Calculated properties

[DFT-r2SCAN] Rh5In3 (Cmmm): ħω_p = 3.52 eV, v_F,rms = 3.39 ×10⁵ m/s, figure of merit ρ_0λ = 14.6 ×10⁻¹⁶ Ω m², smallest intraband plasma frequency = 3.35 eV, maximum plasma frequency = 3.72 eV, electrical resistivity times electron mean free path (ρ·λ) for transport along the best axis = 13.6 ×10⁻¹⁶ Ω m²
[r2SCAN+rVV10 shifted to the HSE06 gap] VSe4Br (C2/c): computed absorption onset relative to the band gap = 0.09 eV, optical absorption edge at 10 μm⁻¹ (direct transitions only) = 0.69 eV, direct contribution to the absorption coefficient at 589 nm = 15 per μm, ideal solar cell efficiency for a 0.5 μm thick absorber with direct absorption only = 14.2 %
[rVV10] NbSnS2Se2 (P-6m2): DOS within ~0.2 eV of E_F = 0.646 states/eV per atom
[r2SCAN with HSE06 band edges] ordered AgAlTe0.5S1.5 (C2), F substituting for S (FS), Wyckoff site 4c, atomic coordinates 0.25, 0.29, 0.7: (+/-) defect level above the top of the valence band = 1.94 eV, (+/-) defect level below the bottom of the conduction band = 0.66 eV
[r2SCAN+U] CrV(P2O7)2 (P1): magnetization = 0.14 T
[DFT-r2SCAN] Sm2AlGe6 (C2/m): stiffness coefficient c44 = 55.7 GPa, stiffness coefficient c55 = 50.3 GPa, stiffness coefficient c66 = 49.4 GPa, stiffness coefficient c15 = 3.5 GPa, stiffness coefficient c25 = -2.1 GPa, stiffness coefficient c35 = 0.5 GPa
[DFT-r2SCAN] LiCrZrS4 (Imma): ⟨q_Bader⟩(Li) = 0.89 e, ⟨q_Bader⟩(Cr) = 1.43 e, ⟨q_Bader⟩(Zr) = 2.24 e, ⟨q_Bader⟩(S) = -1.14 e
[r2SCAN with spin–orbit coupling] Ca2TiSiO6 (Fm-3m), electrons: Seebeck coefficient at 600 K and a carrier concentration of 1e+18 cm⁻³ = -769 uV/K, Seebeck coefficient at 600 K and a carrier concentration of 1e+19 cm⁻³ = -571 uV/K, Seebeck coefficient at 600 K and a carrier concentration of 1e+20 cm⁻³ = -374 uV/K, Seebeck coefficient at 600 K and a carrier concentration of 1e+21 cm⁻³ = -189 uV/K
[HSE06 with spin–orbit coupling] benitoite-type BaSi4O9, free carriers (electrons): maximum power factor divided by relaxation time at 600 K with a Seebeck coefficient magnitude of at least 100 μV/K = 9.1 ×10¹⁰ W/(m K² s), maximum power factor divided by relaxation time at 900 K with a Seebeck coefficient magnitude of at least 100 μV/K = 19 ×10¹⁰ W/(m K² s)
[r2SCAN with HSE06 band edges] HfRu on an a-Al2O3 substrate (remark: a learned potential made the glass; doubtful): p-type barrier height = 4.73 eV
[r2SCAN+SOC] Ta3W2CN4 (P3m1), same cell size and shape as Ta3Zr2CN4: DOS within ~0.2 eV of E_F = 0.218 states/eV per atom
[DFT-r2SCAN] ordered Ba0.5Sr0.5Pt (Amm2): reflectivity (450 nm) = 45 %, reflectivity (550 nm) = 42 %, reflectivity (633 nm) = 42 %, reflectivity (650 nm) = 43 %